Simulation summary

When Li2BeSiSe4 (space group Pc) is calculated with r2SCAN, the total magnetic moment is 0.00 μB per formula unit. When silicon dioxide (SiO2) (space group Ima2, orthorhombic) is calculated with r2SCAN, the net moment per formula unit is 0.00 μB. When GaIr4Mn3 (space group Pmmm, orthorhombic) is calculated with r2SCAN, the net moment is 0.00 μB/formula unit. When TiHf2N3 (space group P63mc, hexagonal) is calculated with r2SCAN, the net magnetic moment is 0.00 μB/formula unit. When MgTlSiTe3 (space group P-31m, trigonal) is calculated with r2SCAN+rVV10, the total spin moment per formula unit is 0.00 μB. When CuPd4Mn (space group P-1, triclinic) is calculated with r2SCAN, the total magnetic moment is 0.00 μB/formula unit. When Be5Co2Fe8Si5 (space group I4/m, tetragonal) is calculated with r2SCAN, the total spin moment is 0.00 μB/formula unit. When Dy2InSe (space group P63/mmc) is calculated with r2SCAN (remark: 4f moments left out), the total magnetic moment per formula unit is 0.00 μB. When OsReW2B2 (space group Fmm2, orthorhombic) is calculated with r2SCAN, the net moment is 0.00 μB/formula unit. When VLi5F8 (space group Cmmm, orthorhombic) is calculated with PBE+U, the net moment per formula unit is 2.00 μB. When cadmium gallate (CdGa2O4) (space group R-3m, rhombohedral) is calculated with r2SCAN, the net magnetic moment is 0.00 μB per formula unit. We ran r2SCAN on In8SbAs7 (space group F-43m, cubic) and found that its magnetic moment is 0.00 μB per formula unit.